First-principles data

Calculations on CaPtB in P2_13 with DFT (PBE) yield a unit cell volume (Z = 4) of 205.7 Å³.

Calculations on Na2AgPaCl8 in P2/m with r2SCAN+rVV10 yield a unit cell volume (12 atoms) of 329.2 Å³.

With PET-OMAD-S+D3(BJ) (machine-learned potential), we obtain for ScAs3S6 in R3m a unit cell volume (hexagonal axes) of 569.2 Å³, a number of atoms in the cell of 30 and a volume per atom of 18.97 Å³.

Calculations on CaSeO3 in Pnma with r2SCAN+rVV10 yield a volume of the unit cell of 283.2 Å³ and a number of atoms in the cell of 20.

Calculations on HfZr2TiO8 in P-42m with DFT (PBE) yield a volume of the conventional unit cell of 132.4 Å³, a number of atoms in the cell of 12 and a volume per atom of 11.03 Å³.

Calculations on Cu3CdHfO6 in R3m with DFT (PBEsol) yield a cell volume (hexagonal axes, Z = 3) of 420.0 Å³.

With PET-MAD-S 1.6 (machine-learned potential), we obtain for BaMgPF in P4/nmm a cell volume (8 atoms) of 177.1 Å³.

With r2SCAN meta-GGA, we obtain for Ti3Ag2Al4 in P-3m1 a unit-cell volume (9 atoms) of 147.1 Å³ and a volume per atom of 16.34 Å³.

With r2SCAN+rVV10, we obtain for YNiTiS5 in P3 a volume of the unit cell of 1283 Å³ and a number of atoms in the cell of 64.

With r2SCAN+rVV10, we obtain for Cs2Li2SnCl6 in C2/m a unit-cell volume of 672.3 Å³ and a number of formula units Z of 2.

Calculations on Sc2AsPO8 in I-4m2 with DFT (PBEsol) yield a unit cell volume (Z = 2) of 265.6 Å³.

With PET-OMat-S (machine-learned potential), we obtain for Tl4Sb3PS4 in Cm a unit cell volume (Z = 2) of 725.8 Å³.

Calculations on RbLi2P in Pmmn with LAK yield a conventional cell volume of 184.2 Å³ and a number of atoms in the cell of 8.

Calculations on HfTi2N3 in P-3m1 with PET-MAD-S 1.6 (machine-learned potential) yield a unit cell volume of 61.69 Å³ and a number of atoms in the cell of 6.

Calculations on Tl3Cu2CrF9 in C2/m with r2SCAN+U yield a cell volume V of 437.7 Å³ and a number of atoms in the cell of 30.

Calculations on Sc6GeC2Se3 in C2/m with r2SCAN meta-GGA yield a cell volume (Z = 2) of 429.6 Å³.

Calculations on FeCoNi6 in Cmcm with DFT (PBEsol) yield a cell volume V (32 atoms) of 336.2 Å³ and a volume per atom of 10.51 Å³.

With r2SCAN meta-GGA, we obtain for Ti2Fe2GeAs in Pmc21 a volume of the conventional unit cell (Z = 2) of 170.2 Å³.

With PET-OMat-S (machine-learned potential), we obtain for Sn2WSiO8 in R3m a volume of the unit cell (hexagonal axes, 36 atoms) of 982.3 Å³.

Calculations on Ca2InPN4 in Pmn2_1 with HSE06 hybrid DFT yield a unit cell volume of 228.0 Å³ and a number of atoms in the cell of 16.

Calculations on HfV in P-6m2 with DFT (PBEsol) yield a conventional cell volume (Z = 1) of 35.43 Å³.

Calculations on SnMoS4 in Pm with optB88-vdW yield a volume of the unit cell (Z = 1) of 129.6 Å³ and a volume per atom of 21.60 Å³.

With r2SCAN meta-GGA, we obtain for RbBrCl2 in I4/mcm a unit cell volume of 535.0 Å³ and a number of formula units Z of 4.

With DFT (PBEsol), we obtain for AgCeCu2 in P63/mmc a conventional cell volume (Z = 2) of 143.8 Å³.